r2SCAN run on monoclinic SiP2O7 finished: one-dimensional rms displacement of Si atoms at 298 K = 0.058 angstrom, one-dimensional rms displacement of P atoms at 298 K = 0.055 angstrom, one-dimensional rms displacement of O atoms at 298 K = 0.078 angstrom
r2SCAN run on AlYSr2S5 (space group #36) finished: one-dimensional rms displacement of Sr atoms at 298 K = 0.109 angstrom, one-dimensional rms displacement of Y atoms at 298 K = 0.090 angstrom, one-dimensional rms displacement of Al atoms at 298 K = 0.097 angstrom, one-dimensional rms displacement of S atoms at 298 K = 0.098 angstrom
r2SCAN run on NaBC4O8 (space group #63) finished: one-dimensional rms displacement of Na atoms at 298 K = 0.174 angstrom, one-dimensional rms displacement of B atoms at 298 K = 0.120 angstrom, one-dimensional rms displacement of C atoms at 298 K = 0.121 angstrom, one-dimensional rms displacement of O atoms at 298 K = 0.139 angstrom
r²SCAN+rVV10 run on Sn(SCN)F (space group Pnma) finished: one-dimensional rms displacement of Sn atoms at 298 K = 0.156 angstrom, one-dimensional rms displacement of C atoms at 298 K = 0.156 angstrom, one-dimensional rms displacement of N atoms at 298 K = 0.203 angstrom, one-dimensional rms displacement of S atoms at 298 K = 0.170 angstrom, one-dimensional rms displacement of F atoms at 298 K = 0.172 angstrom
r2SCAN run on smithsonite (ZnCO3) (space group #167) finished: one-dimensional rms displacement of Zn atoms at 298 K = 0.080 angstrom, one-dimensional rms displacement of C atoms at 298 K = 0.071 angstrom, one-dimensional rms displacement of O atoms at 298 K = 0.082 angstrom